Calculations on ordered Al0.5Ga0.5O (space group Cc) with MACE-MPA-0 (machine-learned potential) yield a volume per atom of 15.3 A^3/atom.